DFT results

Compound, Symmetry, Case, Method, Remark, Result
tetragonal Co4TaTi5, P4/mmm, -, r²SCAN, -, D(EF) with spin-orbit interaction 0.69 per eV per atom; atomisation energy per atom including spin-orbit effects 5.24 eV/atom
Zn(NH3)2Se4, P21, -, HSE06 + SOC, -, 900 K intrinsic carrier concentration 3.2e+15 cm^-3
monoclinic TiAl2CaO6, C2/c, -, r²SCAN, -, Al 3p orbital occupancy per atom 0.7; DOS-weighted average of E − E_VBM over occupied Al 3p states -3.33 eV; Ti 3d orbital occupancy per atom 2.1; DOS-weighted average of E − E_VBM over occupied Ti 3d states -2.91 eV; O 2p orbital occupancy per atom 5.1; DOS-weighted average of E − E_VBM over occupied O 2p states -2.21 eV
rhombohedral RhLa2Ba, R-3m, -, r²SCAN, -, dNN(La–Rh) 2.88 Å; shortest Ba–Ba bond length 4.25 Å
rhombohedral RhAc2K2O7, R-3c, -, r²SCAN, -, effective mass of electrons 4.80 m0
tetragonal In9YLa2, P4/mmm, -, r²SCAN, -, "ε″ (interband, 3 eV) 8.0; ε″ (interband, 5 eV) 7.9"
monoclinic Au6Pd2Zr, C2/m, -, r²SCAN, -, density of electronic states at εF 0.33 per eV per atom
Ca2MgS3, P-3m1, at 600 K, r²SCAN, -, lattice component of thermal conductivity (κl) 4.0 W/(m K); lattice thermal conductivity κl in the absence of isotopic disorder 4.1 W/(m K); lattice thermal conductivity at a grain size of 100 nm 3.5 W/(m K); phonon thermal diffusivity Dph 2.1 mm²/s; isochoric heat capacity Cv 1.91 MJ/(m³ K); heat-capacity-weighted mean anharmonic linewidth relative to frequency (%) 3.5
tetragonal AlPd3, I4/mmm, -, N12-SX, doubtful: it includes the strain energy of another functional's geometry, structural energy difference relative to the Pm-3m form 4.60 meV atom⁻¹
monoclinic CaBO3H, P2_1/c, -, r²SCAN, -, dNN(H–O) 1.01 Å; dNN(B–O) 1.36 Å; dNN(Ca–O) 2.32 Å
monoclinic CuCaBa2Sb2F14, C2/c, -, r²SCAN, -, absolute local spin moment on Cu including SOC 0.75 μ_B; net spin moment with SOC 1.00 μB per formula unit
tetragonal Sn5AsTe4, I4, -, r²SCAN+rVV10, -, Re(ε) at 633 nm -23; ε″(633 nm) 51